formula & symmetry & method & result \\
\hline
C$_{13}$H$_{10}$ClNO$_2$ & P$\bar{1}$ & r2SCAN+rVV10 & energy above the convex hull 232 meV/atom; cohesive energy (E$_{coh}$) 5.20 eV/atom; mass density 1.53 g cm⁻³ \\
CsFe(SeO$_3$)(SeO$_4$) & R32 & r2SCAN+U & energy above the convex hull 0.0 meV/atom; mass density 4.03 g cm⁻³ \\
Rb3PbF6 & P21/c & DFT (r2SCAN) & energy above the convex hull 46 meV/atom; cohesive energy (E$_{coh}$) 3.72 eV/atom; mass density 4.49 g cm⁻³; SOC-corrected formation energy -2.650 eV/atom \\
CsRbPb$_2$F$_6$ & Amm2 & DFT (r2SCAN) & energy above the convex hull 16 meV/atom; cohesive energy (E$_{coh}$) 3.93 eV/atom; mass density 5.67 g cm⁻³; SOC-corrected formation energy -2.622 eV/atom \\
CuGaCl$_4$ & P$\bar{4}$2c & DFT (r2SCAN) & energy above the convex hull 0.0 meV/atom; cohesive energy (E$_{coh}$) 3.10 eV/atom; mass density 3.05 g cm⁻³ \\
Tl2Np2O7 & C2/m & r2SCAN+U & energy above the convex hull 28 meV/atom; mass density 8.48 g cm⁻³ \\
C$_{10}$H$_{12}$N$_2$O & P$\bar{1}$ & r2SCAN+rVV10 & energy above the convex hull 183 meV/atom; cohesive energy (E$_{coh}$) 4.82 eV/atom; mass density 1.33 g cm⁻³ \\
RbAgPu2Te4 & Cmcm & r2SCAN+rVV10 & energy above the convex hull 0.0 meV/atom; cohesive energy (E$_{coh}$) 3.87 eV/atom; mass density 7.23 g cm⁻³; SOC-corrected formation energy -1.163 eV/atom \\